First-principles data

Sr3YIrO6 (R-3c, No. 167) by DFT-r2SCAN => compression modulus 119 GPa